Simulation summary

compound, space group, functional, result
SnS2, R-3m, rev-vdW-DF2, "conventional cell volume (hexagonal axes, Z = 9) 621.7 Å³; volume per atom 23.03 Å³"
rhombohedral RuCo2Si4, No. 166, r²SCAN, conventional cell volume (hexagonal axes) 274.3 Å³; number of atoms in the cell 21
rhombohedral CdGa18P18S, No. 146, r²SCANh, "conventional cell volume (hexagonal axes, 114 atoms) 2326 Å³; volume per atom 20.40 Å³"
orthorhombic LuCo2B2, No. 70, SevenNet-l3i5 (machine-learned potential), conventional cell volume 473.0 Å³; number of atoms in the cell 40
SrFeGaO4, P2/m, r²SCAN+U+rVV10, conventional cell volume 179.1 Å³; number of atoms in the cell 14
monoclinic TiGeSiN4, No. 6, GGA-PBEsol, conventional cell volume 170.2 Å³; number of atoms in the cell 14
trigonal ZrMnSb2, No. 164, r²SCAN, conventional cell volume 94.20 Å³; number of atoms in the cell 4
tetragonal Ba3Sc2O6, No. 139, rigid-ion Morse (force field), conventional cell volume (Z = 2) 372.2 Å³; volume per atom 16.92 Å³
tetragonal Fe7NiN2, No. 139, HSE, conventional cell volume (Z = 2) 223.9 Å³
trigonal AlBN2, No. 156, PET-MAD-S 1.6+D3(BJ) (machine-learned potential), conventional cell volume 32.56 Å³; number of formula units Z 1; volume per atom 8.141 Å³
NaEuOs4P4, Cmmm, r²SCAN, conventional cell volume 332.2 Å³; number of formula units Z 2; volume per atom 16.61 Å³
rhombohedral Hg2Zn3STe4, No. 160, GGA-PBEsol, conventional cell volume (hexagonal axes) 860.9 Å³; number of formula units Z 3
hexagonal Sr7Ca, No. 187, r²SCAN, conventional cell volume 437.0 Å³; number of formula units Z 1
tetragonal YBiV2O8, No. 119, HSE, conventional cell volume 330.5 Å³; number of atoms in the cell 24; volume per atom 13.77 Å³
tetragonal Ca3MgS4, No. 123, r²SCANh, conventional cell volume 174.8 Å³; number of formula units Z 1
Sr2Al2O5, Ima2, r²SCAN, conventional cell volume 447.1 Å³; number of atoms in the cell 36
orthorhombic Hf2ZrCN2, No. 44, DFT-LDA, conventional cell volume (12 atoms) 139.2 Å³
orthorhombic TiWN, No. 74, r²SCAN+SOC, conventional cell volume (12 atoms) 143.4 Å³
orthorhombic TaNi5, No. 65, HSE, conventional cell volume 137.7 Å³; number of atoms in the cell 12; volume per atom 11.48 Å³
rhombohedral LaAl4Si3, No. 166, GGA-PBEsol, conventional cell volume (hexagonal axes) 481.0 Å³; number of formula units Z 3
tetragonal Ta4Mo3Mn, No. 123, r²SCAN, conventional cell volume (8 atoms) 128.4 Å³; volume per atom 16.05 Å³
CuMg2AlSe4, I-4, HSE, conventional cell volume (16 atoms) 385.8 Å³
tetragonal YCo2B2, No. 139, GGA-PBEsol, conventional cell volume (10 atoms) 114.2 Å³; volume per atom 11.42 Å³
Cd5HgS6, Cm, GGA-PBE, conventional cell volume 630.6 Å³; number of atoms in the cell 24; volume per atom 26.27 Å³